r2SCAN+U predicts that cubic Rb$_{3}$FeF$_{6}$ [#225] (remark: the magnetic order is undecided) has a magnetic moment of 5.0 μB per formula unit.
DFT (LDA) predicts that RuCo3Si4 [R3] has a magnetic moment of 0.00 μB per formula unit.
hybrid DFT (HSE06) predicts that K2NiF4-type Rb$_{2}$MnF$_{4}$ (remark: not the ground state) has a net moment m per formula unit of 5.00 μ_B.
PBE+U gives orthorhombic Li$_{2}$MnOF$_{4}$ [#36] (remark: another spin order may be lower) a magnetic moment of 3.00 μB/formula unit.